With r2SCAN, we obtain for HfCuGeAs (P4/nmm, No. 129) a cell volume per atom of 16.4 Å³/atom.

Calculations on MnSbTe4 (C2/m, No. 12) with r2SCAN+rVV10 yield a cell volume per atom of 29.0 Å³/atom.

Calculations on In2Ga2AsP2Sb (P2, No. 3) (-2% biaxial strain in the (100) plane) with PBEsol yield a cell volume per atom of 24.9 Å³/atom.

Calculations on AlBNAs (R3m, No. 160) with PET-OMAD-S (machine-learned potential) yield a cell volume per atom of 12.4 Å³/atom.

With HSE03, we obtain for Nb5Zn (Cmmm, No. 65) a cell volume per atom of 17.3 Å³/atom.

Calculations on Cu2CdGeSe2S2 (Fmm2, No. 42) (1 + 1 superlattice) with PET-OMAD-S (machine-learned potential) yield a cell volume per atom of 20.9 Å³/atom.

Calculations on IrTeF (P3m1, No. 156) with HSE06+D3 yield a cell volume per atom of 18.9 Å³/atom.

With r2SCAN, we obtain for La4Ge5Si2 (P2/m, No. 10) a cell volume per atom of 23.9 Å³/atom.